When FeIr4ZnGa2 (P4/mmm, #123) is calculated with SevenNet-l3i5 (machine-learned potential) (remark: doubtful: it relaxed to a cell whose proportions differ from the given one's by over 8%), the unit cell volume (Z = 1) is 112.2 Å³. When Mg3Ni3MnO8 (C2/m, #12) is calculated with r²SCAN+U, the unit cell volume (30 atoms) is 290.7 Å³ and the volume per atom is 9.690 Å³. We ran r²SCAN on Ca3PbS4 (Pmmm, #47) and found that its unit cell volume is 193.0 Å³, its number of atoms in the cell is 8 and its volume per atom is 24.13 Å³. When Sr2CN2H2 (P-3m1) is calculated with GGA-PBEsol, the unit cell volume (Z = 1) is 115.9 Å³ and the volume per atom is 16.56 Å³.